PBEsol predicts that Sc3Se (Cmcm) has a unit-cell volume of 328.6 Å³ and a number of atoms in the cell of 16.

r2SCAN gives YPd2As2 (I4/mmm) a unit cell volume (10 atoms) of 184.7 Å³.

PBEsol predicts that Al6S7 (P21/m) has a conventional cell volume of 462.3 Å³, a number of atoms in the cell of 26 and a volume per atom of 17.78 Å³.

PBEsol predicts that TaWMo2P4 (Pmm2) has a unit cell volume (Z = 1) of 115.9 Å³.

r2SCAN gives LiHfMnH6 (F-43m) a unit cell volume of 248.8 Å³ and a number of formula units Z of 4.

PBE+D3(BJ) predicts that Bi4TeSe5 (R3m) has a unit cell volume (hexagonal axes, 30 atoms) of 868.5 Å³.

r2SCAN predicts that Tm2Si2O7 (C2/m) has a conventional cell volume (22 atoms) of 276.1 Å³.

r²SCAN+rVV10 predicts that CsBH4 (P42/nmc) has a volume of the conventional unit cell (Z = 2) of 190.2 Å³.